## La2YSb2 (space group P4/mbm)
r2SCAN+rVV10 results
magnetization: 0.058 T
spin polarization ratio at the Fermi level: 58 %